DFT results

Task: estimate the r2SCAN result for Ba2PtZrO6 (space group Fm-3m, cubic).
Answer: ΔE(VB1–VB2) 0.00 eV

Q: What does r²SCAN with spin–orbit coupling give for CB electrons in Tl4O3 (space group P2_1/m, monoclinic) (remark: The undoped crystal's own electrons and holes change the coefficient by 10 μV/K or more up to 10¹⁸ per cm³ at 900 K, and the second set's often at heavier doping and lower temperature too. Those values hang on the gap, and on giving electrons and holes the same relaxation time. r2SCAN usually makes a gap too narrow. HSE06 gives these bands a gap of 1.19 eV)?
A: The Seebeck coefficient (1e+18 cm⁻³ doping, 300 K) is -390 uV/K, the Seebeck coefficient (1e+19 cm⁻³ doping, 300 K) is -201 uV/K and the Seebeck coefficient (1e+20 cm⁻³ doping, 300 K) is -66 uV/K.

Q: What does r²SCAN+rVV10 give for BeB2C4N2 (space group P-3m1, trigonal)?
A: The B0 is 363 GPa.

Task: estimate the r2SCAN result for La2Pt3AlSi4 (space group P-4m2, tetragonal).
Answer: lanthanum electric field gradient (Vzz) 5.46 ×10²¹ V/m², EFG asymmetry parameter η at the La site 0.55, magnitude of the La quadrupole coupling constant 27.2 MHz, highest-frequency La NQR line 5.64 MHz, aluminum electric field gradient (Vzz) -2.32 ×10²¹ V/m² and EFG asymmetry parameter η at the Al site 0.00

Task: estimate the PBEsol result for UCuAs2 (space group P4/nmm, tetragonal).
Answer: atomic volume 17.8 A^3/atom

Task: estimate the HSE06 result for NiAs-type AlAs (space group P6_3/mmc, hexagonal).
Answer: calculated E_gap 0.00 eV
Experiment gives AlAs (cubic, F-43m) a band gap of 2.16 eV (indirect).

Task: estimate the r²SCAN+rVV10 with HSE06 band edges result for F_Se in ordered MoSe0.5S1.5 (space group P3m1, trigonal) (optimal growth conditions for forming the defect) (remark: further charges may be stable).
Answer: formation energy (charge +1, Fermi level at VBM) 0.58 eV and formation energy (charge -1, Fermi level at VBM) 2.66 eV

Q: What does r²SCAN+rVV10 give for Rb5US6 (space group C2/m)?
A: The D(EF) with spin-orbit interaction is 0.76 per eV per atom.

Task: estimate the r2SCAN result for Cu2ZnI2Cl2 (space group Cmm2, orthorhombic).
Answer: crystallographic density Dx 4.645 g/cc, mean nearest-neighbour distance 2.408 Å, a-axis length 8.126 Å, b 8.502 Å, cell length c 5.352 Å and average distance from I to its 3 nearest neighbors 2.590 Å

Task: estimate the r2SCAN result for MoMn4Al (space group F-43m, cubic) (remark: metallic, and in good metals electrons carry most of the heat).
Answer: Pugh ratio (K/G) 1.19, vl 5.26 km s⁻¹, sound velocity vT (shear mode) 3.31 km s⁻¹, mean acoustic wave velocity 3.65 km s⁻¹, Debye temperature θD 458 K and minimum lattice thermal conductivity 1.2 W m⁻¹ K⁻¹

Q: What does r²SCAN with spin–orbit coupling give for holes in Ge5Si11 (space group P1) (remark: The undoped crystal's own electrons and holes change the coefficient by 10 μV/K or more up to 10¹⁹ per cm³ at 900 K, and the second set's often at heavier doping and lower temperature too. Those values hang on the gap, and on giving electrons and holes the same relaxation time. r2SCAN usually makes a gap too narrow. HSE06 gives these bands a gap of 1.03 eV)?
A: The Seebeck coefficient (1e+18 cm⁻³ doping, 600 K) is 571 uV/K, the Seebeck coefficient (1e+19 cm⁻³ doping, 600 K) is 384 uV/K, the Seebeck coefficient (1e+20 cm⁻³ doping, 600 K) is 201 uV/K and the Seebeck coefficient (1e+21 cm⁻³ doping, 600 K) is 55 uV/K.

Q: What does r2SCAN give for La2Ir3ZnAl4 (space group P-4m2)?
A: The imaginary part of the interband dielectric function at 3 eV is 13 and the imaginary part of the interband dielectric function at 5 eV is 7.5.

Q: What does r2SCAN give for Y4O(NO3)(OH)9 (space group P2_1, monoclinic) (remark: signs depend on the cell's orientation)?
A: The SHG coefficient d22 is 0.61 pm/V, the SHG coefficient d23 is -0.29 pm/V, the SHG coefficient d14 is -0.27 pm/V and the SHG coefficient d16 is -0.05 pm/V.

Q: What does r²SCAN+U give for Sr2Ni(SeO3)2Cl2 (space group P2_1/c, monoclinic)?
A: The average self-force constant of Sr is 81 N/m, the average self-force constant of Ni is 159 N/m, the average self-force constant of Se is 564 N/m, the average self-force constant of Cl is 58 N/m and the average self-force constant of O is 227 N/m.

Q: What does r²SCAN with hybrid band edges give for GaN with a Si0.7Tm0.3O1.85 overlayer (remark: a learned potential made the glass; this method failed a lab check: barrier for electrons; 4f levels left out)?
A: The ΔEc (Si0.7Tm0.3O1.85 relative to GaN) is 3.386 eV.

Q: What does r2SCAN give for Ga4B6O15 (space group R3, rhombohedral)?
A: The C11 is 129 GPa, the C12 is 47.4 GPa, the C13 is 74.4 GPa, the C33 is 340 GPa, the C44 is 75.2 GPa and the C14 is -13.6 GPa.

Task: estimate the r²SCAN+rVV10 result for ScNbSe4 (space group P4_122, tetragonal).
Answer: atomic volume 24.4 A^3/atom

Q: What does r²SCAN with spin–orbit coupling give for monoclinic BaBiO3 (space group C2/m) (remark: The undoped crystal's own electrons and holes change the coefficient by 10 μV/K or more up to 10¹⁸ per cm³ at 300 K, up to 10²⁰ at 600 K and up to 10²⁰ at 900 K, and the second set's often at heavier doping and lower temperature too. Those values, of which some even have their sign reversed, hang on the gap, and on giving electrons and holes the same relaxation time. r2SCAN usually makes a gap too narrow. HSE06 gives these bands a gap of 0.59 eV)?
A: The conductivity-to-relaxation-time ratio (undoped, most conductive direction, 300 K) is 0.075 ×10¹⁸ per Ω m s, the conductivity-to-relaxation-time ratio (undoped, most conductive direction, 600 K) is 1.6 ×10¹⁸ per Ω m s, the conductivity-to-relaxation-time ratio (undoped, most conductive direction, 900 K) is 5.3 ×10¹⁸ per Ω m s, the σ2/τ (undoped, 300 K) is 0.048 ×10¹⁸ per Ω m s, the σ2/τ (undoped, 600 K) is 1.1 ×10¹⁸ per Ω m s and the σ2/τ (undoped, 900 K) is 4.0 ×10¹⁸ per Ω m s.

Task: estimate the r²SCAN+U result for Ba3LaFe2O9 (space group P-3m1, trigonal).
Answer: μ0M 0.38 T and spin polarization at EF 100 %

Q: What does r2SCAN give for BaAu4Ga (space group C2/m)?
A: The free-carrier plasma frequency is 3.86 eV, the Fermi velocity vF (rms) is 6.12 ×10⁵ m/s, the product of resistivity and mean free path is 22.0 ×10⁻¹⁶ Ω m², the min. plasma freq. is 3.62 eV, the largest intraband plasma frequency is 4.22 eV and the ρλ product along the best axis is 18.9 ×10⁻¹⁶ Ω m².

Q: What does HSE06 give for Tl2VSCl5 (space group I4mm) (+1% biaxial strain in the (001) plane)?
A: The calculated E_gap is 2.03 eV.

Q: What does r2SCAN give for MoWRhCo (space group Pmmm) (1 + 1 superlattice)?
A: The atomic volume is 13.7 A^3/atom.

Q: What does HSE06 give for Sr2MgSbO6 (space group R-3, rhombohedral)?
A: The calculated E_gap is 0.00 eV.

Q: What does r²SCAN+rVV10 give for Na4MgBr6 (space group Cc, monoclinic)?
A: The E above hull is 94 meV atom⁻¹, the crystal binding energy relative to isolated atoms is 3.07 eV per atom and the crystallographic density Dx is 2.94 g/cc.